Calculated properties

Mg9In2Al in P4/mmm, no. 123; r²SCAN; aluminum electric field gradient (Vzz): -0.13 ×10²¹ V/m²; EFG asymmetry (Al): 0.00; magnitude of the Al quadrupole coupling constant: 0.471 MHz; highest-frequency Al NQR line: 0.141 MHz
MnRuRhSi in F-43m, 99Ru Mössbauer spectrum; r²SCAN; EFG asymmetry (Ru): 0.00
CaCu2SiTeSe3 in Cm, no. 8, (111) surface plane; r²SCAN; surface energy: 0.40 J m⁻²
BaPt2P3 in P21/c, P vacancy, site 4e at 0.07 0.12 0.57, in the growth that favours it most; r2SCAN with HSE06 band edges (remark: further charges may be stable); ΔEf(q = +3) with the Fermi energy at the VBM: 1.11 eV; ΔEf(q = +1) with the Fermi energy at the VBM: 1.53 eV
Rh2Pt3 in I4/mmm, no. 139; r²SCAN; CIELAB lightness L*: 91; CIELAB a*: 0.00; CIELAB b*: 3; chroma (C*ab): 3
CoNb3Te8 in P-6m2, no. 187; r2SCAN+rVV10; cobalt electric field gradient (Vzz): 4.36 ×10²¹ V/m²; EFG asymmetry (Co): 0.00; magnitude of the Co quadrupole coupling constant: 44.3 MHz; highest-frequency Co NQR line: 9.48 MHz
Zn3InGa3 in P6_3/mmc, no. 194; r²SCAN; unscreened free-carrier plasma energy ħω_p: 6.87 eV; lowest unscreened intraband plasma energy over electric-field directions: 6.09 eV; lowest bulk plasmon energy: 12.63 eV; quasi-static Q_LSPR (−ε1/ε2) at 633 nm: 1.5; total solar absorptance of an opaque surface: 15 %; visible light transmission (VLT) through a 10 nm film: 10 %
Ag2P2O7 in C2/c; r²SCAN; heat of formation: -1.57 eV per atom
C8H10FeO4 in P-1, no. 2; r2SCAN+rVV10; effective hole mass parallel to b: 12 mₑ
Cs4CuAg3Po4 in I-42m, no. 121; r2SCAN+D3(BJ)-ATM (remark: doubtful); hole eff. mass (directional harmonic avg.): 0.495 mₑ
Sc2TiRu3Si3 in Amm2, no. 38; PET-MAD-S 1.6 (machine-learned potential); lowest Γ-point phonon frequency excluding acoustic modes (imaginary reported as negative): 147.9 cm⁻¹
LuGaO3 in P6_3/mmc, no. 194; r²SCAN; average energy of the polar longitudinal-optic modes: 61 meV
Rh5Ir3 in Pmm2, no. 25; r²SCAN; density of electronic states at εF: 1.09 per eV per atom
CsO(010) [Immm] covered by ZnTe(111)A [F-43m], lattice match 2; r2SCAN+rVV10; ideal work of separation: 0.677 J m⁻²; minimum distance across the interface d_min: 2.03 Å; dipole potential step across the interface: 2.26 eV
ZrTi2Sn in Cmcm, no. 63; r²SCAN (remark: With all its spins parallel, the crystal lies 2.4 meV per spin above this order in r2SCAN, which is far less than in the model. So its spins don't follow the model, and none of these values can be relied on); critical temperature for antiferromagnetic order: 41 K; magnetic ordering temperature in the mean-field approximation: 134 K; Curie-Weiss temperature θCW: -122 K; spin-wave bandwidth: 172 meV; maximum magnon propagation speed: 63 km/s
Y2Au2Si3 in Cmcm; r²SCAN; product of resistivity and electron mean free path along the least favourable axis: 57.6 ×10⁻¹⁶ Ω m²